Simulation summary

When Ta3Re [Fm-3m] is calculated with r²SCAN, the total magnetic moment is 0.00 μB per formula unit. We ran LDA+U on Ca2CrO4 [I4/mmm] (remark: another spin order may be lower) and found that its net magnetic moment is 2.00 μB/formula unit. When La2Ga2Al [C2/m] is calculated with r²SCAN, the net moment is 0.00 μB/formula unit. When Ni3Be4Si2 [R3m] is calculated with GGA-PBEsol, the magnetic moment per formula unit is 0.00 μB. When LiAmTiO4 [P4/nmm] is calculated with r²SCAN, the total magnetic moment per formula unit is 6.00 μB. When ThZr5Ni2 [Amm2] is calculated with r²SCAN, the total spin moment is 0.00 μB/formula unit. We ran r²SCAN on Li2AgF6 [P4_2/mnm] and found that its magnetic moment is 0.00 μB per formula unit. We ran r2SCAN+U on Cu2V3Sb(PO4)6 [P1] and found that its total spin moment per formula unit is 4.00 μB. When Cs2PbO3 [Cmcm] is calculated with HSE06+D3, the net moment per formula unit is 0.00 μB. We ran r2SCAN+rVV10 on Li11Ge2Si2 [C2/m] and found that its magnetic moment is 0.00 μB/formula unit. We ran GGA-PBEsol on Pt2NiGa [P4/mmm] and found that its magnetic moment per formula unit is 0.51 μB. When (H3O)Cs3(SO4)2·H2O [Cm] is calculated with r²SCAN, the magnetic moment per formula unit is 0.00 μB. When NaNO3 [P4_332] is calculated with r²SCAN, the net moment is 0.00 μB per formula unit. We ran r²SCAN on AlB2-type HfB2 [P6/mmm] and found that its magnetic moment is 0.00 μB per formula unit. We ran r2SCAN+U on KCr2F6 [F222] and found that its net magnetic moment is 0.00 μB/formula unit. We ran r²SCAN on Y10Ge5Sb [Amm2] and found that its net magnetic moment per formula unit is 0.00 μB. When LaCu3O6 [C2/c] is calculated with r²SCAN, the magnetic moment per formula unit is 0.00 μB. We ran AM05 on Mn6SSe4Te [P3m1] (remark: another spin order may be lower) and found that its magnetic moment is 28.96 μB/formula unit. When NaGaSb2 [P-421m] is calculated with r2SCAN+rVV10, the magnetic moment per formula unit is 0.00 μB. When Ti4MnRu3 [P4/mmm] is calculated with r²SCAN, the magnetic moment is 1.07 μB per formula unit. We ran r2SCAN+U on PdTiO2 [Cmcm] (remark: the magnetic order is undecided) and found that its net magnetic moment per formula unit is 0.34 μB. We ran r2SCAN+rVV10 on Cu3Ga5As2Te6 [I-43m] and found that its total spin moment is 0.00 μB/formula unit. We ran r2SCAN+rVV10 on Cu2CdSiTe2Se2 [Fmm2] and found that its magnetic moment is 0.00 μB/formula unit. When AsSe2 [P-3m1] is calculated with r2SCAN+rVV10, the total magnetic moment is 0.00 μB/formula unit. We ran r2SCAN+rVV10 on MgHgS2 [Pmn2_1] and found that its net moment is 0.00 μB/formula unit. We ran r²SCAN on Ca7LuPd8 [Pm-3m] and found that its net magnetic moment is 0.00 μB/formula unit. When Ho4OsCu3 [Pm] is calculated with r²SCAN (remark: 4f moments left out), the net magnetic moment per formula unit is 0.00 μB. When Zr6Sn2C [Fm-3m] is calculated with GGA-PBEsol, the total magnetic moment is 0.00 μB per formula unit. We ran HSE on NdSiBr [P-3m1] (remark: 4f moments left out) and found that its total magnetic moment is 0.00 μB per formula unit. When SrMg4Sb2Te2 [P-3m1] is calculated with optB86b-vdW, the magnetic moment per formula unit is 0.00 μB. We ran r2SCAN+U on Li2VTe2O9 [P-1] and found that its net moment per formula unit is 0.00 μB. We ran r2SCAN+rVV10 on NaSbTeO6 [Pnn2] and found that its total magnetic moment is 0.00 μB/formula unit.